Computed values

According to DFT (r2SCAN), RhCr₃As₄ (P2/m, monoclinic) has an energy above the convex hull of 44 meV/atom, a cohesive energy of 3.82 eV/atom, a DOS at the Fermi level of 0.40 per eV per atom, a bare linear specific-heat coefficient γb of 7.44 mJ/(mol K²) and a calculated density of 6.98 g cm⁻³.

At the DFT (r2SCAN) level, Pt₄Pd₃Ta₂ (C2/m, monoclinic) shows an energy above the convex hull of 34 meV/atom, a cohesive energy of 6.28 eV/atom, a DOS at the Fermi level of 0.50 per eV per atom, a bare linear specific-heat coefficient γb of 10.62 mJ/(mol K²), a calculated density of 17.53 g cm⁻³ and a formation energy per atom including spin-orbit coupling of -0.616 eV/atom.

At the DFT (r2SCAN) level, WCo5Al4 (P4/mmm) shows an energy above the convex hull of 29 meV/atom, a cohesive energy of 5.00 eV/atom, a DOS at the Fermi level of 0.24 per eV per atom, a bare linear specific-heat coefficient γb of 5.8 mJ/(mol K²), a calculated density of 8.26 g cm⁻³ and a formation energy per atom including spin-orbit coupling of -0.398 eV/atom.

According to DFT (r2SCAN), Heusler Pd₂MgSb has an energy above the convex hull of 31 meV/atom, a cohesive energy of 3.71 eV/atom, a DOS at the Fermi level of 0.30 per eV per atom, a bare linear specific-heat coefficient γb of 2.80 mJ/(mol K²), a calculated density of 8.72 g cm⁻³ and a formation energy per atom including spin-orbit coupling of -0.584 eV/atom.

According to r²SCAN+rVV10, AmCsS₄ (P4/nbm, tetragonal) has an energy above the convex hull of 13 meV/atom, a cohesive energy of 3.92 eV/atom, a DOS at the Fermi level of 0.48 per eV per atom, a bare linear specific-heat coefficient γb of 6.84 mJ/(mol K²), a calculated density of 5.39 g cm⁻³ and a formation energy per atom including spin-orbit coupling of -1.318 eV/atom.

At the DFT (r2SCAN) level, CuInTiS3 (Cmcm) shows an energy above the convex hull of 95 meV/atom, a cohesive energy of 4.24 eV/atom, a DOS at the Fermi level of 0.03 per eV per atom, a bare linear specific-heat coefficient γb of 0.42 mJ/(mol K²) and a calculated density of 4.64 g cm⁻³.

According to DFT (r2SCAN), GaFe₅V₄ (P4/mmm, tetragonal) has an energy above the convex hull of 105 meV/atom, a cohesive energy of 4.55 eV/atom, a DOS at the Fermi level of 0.79 per eV per atom, a bare linear specific-heat coefficient γb of 18.7 mJ/(mol K²) and a calculated density of 7.37 g cm⁻³.

According to DFT (r2SCAN), SnPd₂Y (Fm-3m, cubic) has an energy above the convex hull of 27 meV/atom, a cohesive energy of 4.78 eV/atom, a DOS at the Fermi level of 0.46 per eV per atom, a bare linear specific-heat coefficient γb of 4.32 mJ/(mol K²), a calculated density of 9.07 g cm⁻³ and a formation energy per atom including spin-orbit coupling of -0.880 eV/atom.

At the DFT (r2SCAN) level, InPt₂La₆ (C2/m, monoclinic) shows an energy above the convex hull of 82 meV/atom, a cohesive energy of 4.85 eV/atom, a DOS at the Fermi level of 0.84 per eV per atom, a bare linear specific-heat coefficient γb of 17.91 mJ/(mol K²), a calculated density of 8.27 g cm⁻³ and a formation energy per atom including spin-orbit coupling of -0.688 eV/atom.

At the DFT (r2SCAN) level, In₃IrRhTi₃ (P-6, hexagonal) shows an energy above the convex hull of 0.0 meV/atom, a cohesive energy of 4.81 eV/atom, a DOS at the Fermi level of 0.33 per eV per atom, a bare linear specific-heat coefficient γb of 6.24 mJ/(mol K²), a calculated density of 9.23 g cm⁻³ and a formation energy per atom including spin-orbit coupling of -0.587 eV/atom.

At the DFT (r2SCAN) level, Ga₃Mg (Pm-3m, cubic) shows an energy above the convex hull of 78 meV/atom, a cohesive energy of 2.60 eV/atom, a DOS at the Fermi level of 0.30 per eV per atom, a bare linear specific-heat coefficient γb of 2.84 mJ/(mol K²) and a calculated density of 5.45 g cm⁻³.

According to DFT (r2SCAN), Hf₂ScN₂ (Immm, orthorhombic) has an energy above the convex hull of 128 meV/atom, a cohesive energy of 6.86 eV/atom, a DOS at the Fermi level of 0.46 per eV per atom, a bare linear specific-heat coefficient γb of 5.40 mJ/(mol K²), a calculated density of 10.17 g cm⁻³ and a formation energy per atom including spin-orbit coupling of -1.590 eV/atom.